We ran r2SCAN meta-GGA on the Sc-Co-Al-Sn compound Sc₃CoAl₃Sn₂ (space group P6̄2m) and found that its mean interband ε2 from 800 to 2500 nm is 17.